Computed values

r2SCAN run on Cs3CuF7 [P4/mbm] finished: energy above hull (E_hull) = 2 meV per atom, cohesive energy = 3.45 eV atom⁻¹, electronic density of states at the Fermi level N(EF) = 0.53 per eV per atom, Sommerfeld parameter γ from the bare DOS at EF = 13.8 mJ/(mol K²), density = 4.63 g/cm³
r2SCAN run on cubic Sc₂GaS₄ [#227] finished: energy above hull (E_hull) = 65 meV per atom, cohesive energy = 4.97 eV atom⁻¹, electronic density of states at the Fermi level N(EF) = 0.27 per eV per atom, Sommerfeld parameter γ from the bare DOS at EF = 4.48 mJ/(mol K²), density = 3.33 g/cm³
r2SCAN run on cubic HfCo₄Sn [#216] finished: energy above hull (E_hull) = 105 meV per atom, cohesive energy = 4.91 eV atom⁻¹, electronic density of states at the Fermi level N(EF) = 1.05 per eV per atom, Sommerfeld parameter γ from the bare DOS at EF = 14.82 mJ/(mol K²), density = 10.73 g/cm³, ΔEf with SOC = -0.156 eV atom⁻¹
r²SCAN+rVV10 run on Ca2P [Fm-3m] finished: energy above hull (E_hull) = 56 meV per atom, cohesive energy = 3.74 eV atom⁻¹, electronic density of states at the Fermi level N(EF) = 0.37 per eV per atom, Sommerfeld parameter γ from the bare DOS at EF = 2.61 mJ/(mol K²), density = 2.36 g/cm³
r2SCAN run on tetragonal Zr₄TaIn₃ [#139] finished: energy above hull (E_hull) = 59 meV per atom, cohesive energy = 5.03 eV atom⁻¹, electronic density of states at the Fermi level N(EF) = 0.33 per eV per atom, Sommerfeld parameter γ from the bare DOS at EF = 6.32 mJ/(mol K²), density = 8.58 g/cm³, ΔEf with SOC = -0.295 eV atom⁻¹
r2SCAN run on orthorhombic WCoRh₂ [#38] finished: energy above hull (E_hull) = 49 meV per atom, cohesive energy = 6.04 eV atom⁻¹, electronic density of states at the Fermi level N(EF) = 0.48 per eV per atom, Sommerfeld parameter γ from the bare DOS at EF = 4.52 mJ/(mol K²), density = 13.89 g/cm³, ΔEf with SOC = -0.142 eV atom⁻¹
r2SCAN run on cubic PdIn [#198] finished: energy above hull (E_hull) = 0.0 meV per atom, cohesive energy = 3.82 eV atom⁻¹, electronic density of states at the Fermi level N(EF) = 0.32 per eV per atom, Sommerfeld parameter γ from the bare DOS at EF = 1.52 mJ/(mol K²), density = 10.28 g/cm³
r2SCAN run on rhombohedral HfV₆Sn₄ [#166] finished: energy above hull (E_hull) = 55 meV per atom, cohesive energy = 4.48 eV atom⁻¹, electronic density of states at the Fermi level N(EF) = 0.43 per eV per atom, Sommerfeld parameter γ from the bare DOS at EF = 11.1 mJ/(mol K²), density = 8.38 g/cm³, ΔEf with SOC = -0.166 eV atom⁻¹
r2SCAN run on tetragonal HfZrRh [#129] finished: energy above hull (E_hull) = 17 meV per atom, cohesive energy = 6.45 eV atom⁻¹, electronic density of states at the Fermi level N(EF) = 0.69 per eV per atom, Sommerfeld parameter γ from the bare DOS at EF = 4.89 mJ/(mol K²), density = 10.91 g/cm³, ΔEf with SOC = -0.618 eV atom⁻¹
r²SCAN+rVV10 run on trigonal GaSb₄Te₇ [#164] finished: energy above hull (E_hull) = 40 meV per atom, cohesive energy = 2.78 eV atom⁻¹, electronic density of states at the Fermi level N(EF) = 0.27 per eV per atom, Sommerfeld parameter γ from the bare DOS at EF = 7.8 mJ/(mol K²), density = 6.40 g/cm³, ΔEf with SOC = -0.131 eV atom⁻¹
r2SCAN run on orthorhombic TaNiAs [#62] finished: energy above hull (E_hull) = 36 meV per atom, cohesive energy = 5.61 eV atom⁻¹, electronic density of states at the Fermi level N(EF) = 0.12 per eV per atom, Sommerfeld parameter γ from the bare DOS at EF = 0.84 mJ/(mol K²), density = 12.41 g/cm³, ΔEf with SOC = -0.450 eV atom⁻¹
r2SCAN run on monoclinic Nb₂Ga₃Al₄ [#12] finished: energy above hull (E_hull) = 104 meV per atom, cohesive energy = 4.28 eV atom⁻¹, electronic density of states at the Fermi level N(EF) = 0.35 per eV per atom, Sommerfeld parameter γ from the bare DOS at EF = 7.38 mJ/(mol K²), density = 5.80 g/cm³